compound	theory	remark	result
tetragonal Ba2SnO4(001)/cubic RuS2(100)	r²SCAN+rVV10 with HSE06 band edges	-	barrier height for holes going from Ba2SnO4 to RuS2 0.46 eV; barrier height for electrons going from RuS2 to Ba2SnO4 3.14 eV
trigonal Se(10-10)/monoclinic HfO2(10-1)	r²SCAN+rVV10 with HSE06 band edges	-	barrier height for holes going from Se to HfO2 2.05 eV; barrier height for electrons going from HfO2 to Se -2.04 eV
tetragonal CdSiAs2(110)/tetragonal AlGaAs2(112) [zincblende (110)], lattice match 3	r²SCAN+rVV10 with HSE06 band edges	not checked against measurements	barrier height for holes going from CdSiAs2 to AlGaAs2 0.07 eV; barrier height for electrons going from AlGaAs2 to CdSiAs2 -0.22 eV
F-43m ScNiBi(100) on P63/m Ba4Ta2O9(10-12)	r²SCAN+rVV10 with HSE06 band edges	-	barrier height for holes going from ScNiBi to Ba4Ta2O9 3.62 eV; barrier height for electrons going from Ba4Ta2O9 to ScNiBi -1.78 eV
tetragonal Ba2ZrO4(001)/rhombohedral CuAlO2(01-12)	r²SCAN+rVV10 with HSE06 band edges	-	barrier height for holes going from Ba2ZrO4 to CuAlO2 -1.49 eV; barrier height for electrons going from CuAlO2 to Ba2ZrO4 -0.374 eV
cubic AgCl(100)/β-Ba2TiO4(001)	r²SCAN+rVV10 with HSE06 band edges	-	barrier height for holes going from AgCl to Ba2TiO4 1.03 eV; barrier height for electrons going from Ba2TiO4 to AgCl -2.37 eV
Pnma YScO3(100) on I4/m Ga2Te5(101)	r²SCAN+rVV10 with HSE06 band edges	-	barrier height for holes going from YScO3 to Ga2Te5 -2.50 eV; barrier height for electrons going from Ga2Te5 to YScO3 2.31 eV
tetragonal Ga2AsP(100) [zincblende (110)]/tetragonal ZnGeAs2(110)	r²SCAN+rVV10	not checked against measurements	barrier height for holes going from Ga2AsP to ZnGeAs2 -0.26 eV; barrier height for electrons going from ZnGeAs2 to Ga2AsP 0.53 eV
Fm-3m CsF(100) on Pm-3m SrTiO3(100)	r²SCAN+rVV10 with HSE06 band edges	-	barrier height for holes going from CsF to SrTiO3 -1.85 eV; barrier height for electrons going from SrTiO3 to CsF 2.16 eV
layered LiNbO2(0001)/TiO2(110) [P4_2/mnm]	r²SCAN+rVV10 with HSE06 band edges	-	barrier height for holes going from LiNbO2 to TiO2 3.05 eV; barrier height for electrons going from TiO2 to LiNbO2 2.03 eV
P-4m2 AlGaAs2(112) [zincblende (110)] on P-4m2 AlInP2(112) [zincblende (110)], fit 2	HSE06	not checked against measurements	barrier height for holes going from AlGaAs2 to AlInP2 0.40 eV; barrier height for electrons going from AlInP2 to AlGaAs2 -0.02 eV
I-42d CuGaSe2(101) on P63/mmc BN(0001)	r²SCAN+rVV10 with HSE06 band edges	-	barrier height for holes going from CuGaSe2 to BN 1.30 eV; barrier height for electrons going from BN to CuGaSe2 -2.85 eV
hexagonal BeO(10-10)/rhombohedral InSe(0001)	r²SCAN+rVV10 with HSE06 band edges	-	barrier height for holes going from BeO to InSe -2.87 eV; barrier height for electrons going from InSe to BeO 5.60 eV
rhombohedral Al6Ge5(10-11)/monoclinic Mg3P2O8(011)	r²SCAN+rVV10 with HSE06 band edges	-	barrier height for holes going from Al6Ge5 to Mg3P2O8 4.31 eV; barrier height for electrons going from Mg3P2O8 to Al6Ge5 -2.13 eV
tetragonal AlInAs2(100) [zincblende (110)]/hexagonal MoSe2(0001), lattice match 2	r²SCAN+rVV10 with HSE06 band edges	-	barrier height for holes going from AlInAs2 to MoSe2 0.138 eV; barrier height for electrons going from MoSe2 to AlInAs2 0.134 eV
rhombohedral Sr3P2O8(0001)/TiO2(101) [P4_2/mnm]	r²SCAN+rVV10 with HSE06 band edges	-	barrier height for holes going from Sr3P2O8 to TiO2 1.66 eV; barrier height for electrons going from TiO2 to Sr3P2O8 5.82 eV
perovskite YScO3(100)/tetragonal ZnGeP2(110)	r²SCAN+rVV10 with HSE06 band edges	-	barrier height for holes going from YScO3 to ZnGeP2 -2.78 eV; barrier height for electrons going from ZnGeP2 to YScO3 1.66 eV
P2/c ScTaO4(010) on P-1 Ca2V2O7(100)	r²SCAN+rVV10 with HSE06 band edges	-	barrier height for holes going from ScTaO4 to Ca2V2O7 0.29 eV; barrier height for electrons going from Ca2V2O7 to ScTaO4 1.58 eV
orthorhombic CaTiO3(001)/orthorhombic BaSiN2(010)	r²SCAN+rVV10 with HSE06 band edges	-	barrier height for holes going from CaTiO3 to BaSiN2 -3.31 eV; barrier height for electrons going from BaSiN2 to CaTiO3 -3.52 eV
spinel MgSc2S4(110)/SiC(110) [F-43m]	r²SCAN+rVV10 with HSE06 band edges	-	barrier height for holes going from MgSc2S4 to SiC -0.16 eV; barrier height for electrons going from SiC to MgSc2S4 0.23 eV
rock-salt NdN(100)/hexagonal MoTe2(0001)	r²SCAN+rVV10 with HSE06 band edges	4f levels left out	barrier height for holes going from NdN to MoTe2 0.775 eV; barrier height for electrons going from MoTe2 to NdN 0.0621 eV
P-4m2 AlGaAs2(001) [zincblende (100)] on Fd-3m ZnCr2O4(100)	r²SCAN+rVV10 with HSE06 band edges	-	barrier height for holes going from AlGaAs2 to ZnCr2O4 1.46 eV; barrier height for electrons going from ZnCr2O4 to AlGaAs2 -1.05 eV
rhombohedral ZnSnF6(01-12)/4H SiC(11-20)	r²SCAN+rVV10 with HSE06 band edges	-	barrier height for holes going from ZnSnF6 to SiC -3.98 eV; barrier height for electrons going from SiC to ZnSnF6 -0.795 eV
antifluorite Na2Te(110)/wurtzite-derived Zn2PN3(100)	r²SCAN+rVV10 with HSE06 band edges	-	barrier height for holes going from Na2Te to Zn2PN3 0.60 eV; barrier height for electrons going from Zn2PN3 to Na2Te -0.89 eV